At the PET-MAD-S 1.6 (machine-learned potential) level, InMg7 [P-6m2] shows a unit cell volume of 180.2 Å³, a number of atoms in the cell of 8 and a volume per atom of 22.53 Å³.

According to r2SCAN, In4As3PS8Se8 [C2] has a unit cell volume (Z = 2) of 1340 Å³.

According to r2SCAN, Al2ScYGe2 [Pm] has a unit cell volume of 114.8 Å³ and a number of atoms in the cell of 6.

At the PET-OMAD-S (machine-learned potential) level, TiHfN [Pmn21] shows a unit cell volume of 80.98 Å³, a number of atoms in the cell of 6 and a volume per atom of 13.50 Å³.

According to r2SCAN+U, FeAgKF6 [I-4] has a unit cell volume (18 atoms) of 281.2 Å³.

At the PBE level, Pt2GePb [Pmn21] shows a unit cell volume (8 atoms) of 155.7 Å³.

According to GFN1-xTB (tight binding), Cu4BrCl3 [P-43m] has a unit cell volume of 173.5 Å³ and a number of atoms in the cell of 8.

According to PBE+D3(BJ), Ga5In3TeSe7 [Cm] has a unit cell volume of 863.6 Å³ and a number of formula units Z of 2.

At the PET-OMAD-S (machine-learned potential) level, HgSnPbS3 [I4mm] shows a unit cell volume of 280.2 Å³ and a number of atoms in the cell of 12.

At the PET-OMat-S (machine-learned potential) level, NiPtAuTa [I-4m2] shows a unit cell volume (Z = 2) of 122.1 Å³.

According to SevenNet-l3i5 (machine-learned potential), InYN2 [I41/amd] has a unit cell volume (Z = 4) of 224.2 Å³.

According to r2SCAN, VPd [Pmma] has a unit cell volume of 56.27 Å³ and a number of atoms in the cell of 4.